Simulation summary

Task: estimate the DFT (r2SCAN) result for Y5AuIn4 [P4/mmm, tetragonal].
Answer: distance to the convex hull 27 meV atom⁻¹, crystal binding energy relative to isolated atoms 4.03 eV atom⁻¹, DOS at EF 0.60 per eV per atom, unrenormalized Sommerfeld coefficient γ0 14.1 mJ/(mol K²), density ρ 7.07 g/cm^3 and heat of formation with spin-orbit effects included -0.678 eV atom⁻¹

Q: What does DFT (r2SCAN) give for Sc12Fe6Ga [Im-3, cubic]?
A: The distance to the convex hull is 112 meV atom⁻¹, the crystal binding energy relative to isolated atoms is 4.22 eV atom⁻¹, the DOS at EF is 0.88 per eV per atom, the unrenormalized Sommerfeld coefficient γ0 is 39.3 mJ/(mol K²) and the density ρ is 4.25 g/cm^3.

Task: estimate the DFT (r2SCAN) result for Y2Rh5Ga4 [Fmmm, orthorhombic].
Answer: distance to the convex hull 78 meV atom⁻¹, crystal binding energy relative to isolated atoms 5.05 eV atom⁻¹, DOS at EF 0.46 per eV per atom, unrenormalized Sommerfeld coefficient γ0 11.9 mJ/(mol K²) and density ρ 8.25 g/cm^3

Q: What does DFT (r2SCAN) give for NiRh2Cu [I-4m2, tetragonal]?
A: The distance to the convex hull is 52 meV atom⁻¹, the crystal binding energy relative to isolated atoms is 4.81 eV atom⁻¹, the DOS at EF is 1.18 per eV per atom, the unrenormalized Sommerfeld coefficient γ0 is 11.16 mJ/(mol K²) and the density ρ is 10.95 g/cm^3.

Task: estimate the DFT (r2SCAN) result for GdMgPt [P-62m, hexagonal].
Answer: distance to the convex hull 0.0 meV atom⁻¹, crystal binding energy relative to isolated atoms 4.77 eV atom⁻¹, DOS at EF 0.61 per eV per atom, unrenormalized Sommerfeld coefficient γ0 4.29 mJ/(mol K²), density ρ 9.66 g/cm^3 and heat of formation with spin-orbit effects included -0.950 eV atom⁻¹

Task: estimate the DFT (r2SCAN) result for YPdB4 [I4/mmm, tetragonal].
Answer: distance to the convex hull 34 meV atom⁻¹, crystal binding energy relative to isolated atoms 6.07 eV atom⁻¹, DOS at EF 0.22 per eV per atom, unrenormalized Sommerfeld coefficient γ0 3.06 mJ/(mol K²) and density ρ 6.00 g/cm^3

Task: estimate the DFT (r2SCAN) result for Sr2Pt4Ge3Bi [P-4m2].
Answer: distance to the convex hull 57 meV atom⁻¹, crystal binding energy relative to isolated atoms 4.77 eV atom⁻¹, DOS at EF 0.45 per eV per atom, unrenormalized Sommerfeld coefficient γ0 10.5 mJ/(mol K²), density ρ 10.86 g/cm^3 and heat of formation with spin-orbit effects included -0.709 eV atom⁻¹

Task: estimate the DFT (r2SCAN) result for Mg3Sc4S8 [C2/m].
Answer: distance to the convex hull 50 meV atom⁻¹, crystal binding energy relative to isolated atoms 4.94 eV atom⁻¹, DOS at EF 0.28 per eV per atom, unrenormalized Sommerfeld coefficient γ0 10.1 mJ/(mol K²) and density ρ 3.00 g/cm^3

Task: estimate the DFT (r2SCAN) result for Nd2Fe17N3 [R-3m].
Answer: distance to the convex hull 92 meV atom⁻¹, DOS at EF 0.36 per eV per atom, unrenormalized Sommerfeld coefficient γ0 18.9 mJ/(mol K²), density ρ 7.55 g/cm^3 and net moment of the non-4f electrons 44.80 μB per formula unit

Q: What does DFT (r2SCAN) give for Sc2TiZnC [P4/mmm]?
A: The distance to the convex hull is 81 meV atom⁻¹, the crystal binding energy relative to isolated atoms is 4.88 eV atom⁻¹, the DOS at EF is 0.43 per eV per atom, the unrenormalized Sommerfeld coefficient γ0 is 5.05 mJ/(mol K²) and the density ρ is 4.27 g/cm^3.

Task: estimate the DFT (r2SCAN) result for Ba8GaGe2 [C2/m].
Answer: distance to the convex hull 50 meV atom⁻¹, crystal binding energy relative to isolated atoms 2.84 eV atom⁻¹, DOS at EF 0.28 per eV per atom, unrenormalized Sommerfeld coefficient γ0 7.4 mJ/(mol K²) and density ρ 4.62 g/cm^3

Task: estimate the DFT (r2SCAN) result for Ti4PTe5 [C2/m, monoclinic].
Answer: distance to the convex hull 50 meV atom⁻¹, crystal binding energy relative to isolated atoms 4.24 eV atom⁻¹, DOS at EF 0.44 per eV per atom, unrenormalized Sommerfeld coefficient γ0 10.3 mJ/(mol K²), density ρ 6.02 g/cm^3 and heat of formation with spin-orbit effects included -0.893 eV atom⁻¹